{"formula": "Sm2SeS2", "sg": "Immm", "xc": "r2SCAN+rVV10", "unit-cell volume [Å³]": 292.8, "number of formula units Z": 2}
{"formula": "Ti2CO", "sg": "I41/amd", "xc": "HISS", "cell volume [Å³]": 156.1, "number of formula units Z": 4}
{"formula": "Sc2GeS", "sg": "R-3m", "xc": "r²SCAN", "unit-cell volume (hexagonal axes) [Å³]": 233.8, "number of atoms in the cell": 12, "volume per atom [Å³]": 19.48}
{"formula": "LiZrIrSn", "sg": "F-43m", "xc": "vdW-DF-cx", "unit cell volume [Å³]": 268.6, "number of atoms in the cell": 16, "volume per atom [Å³]": 16.79}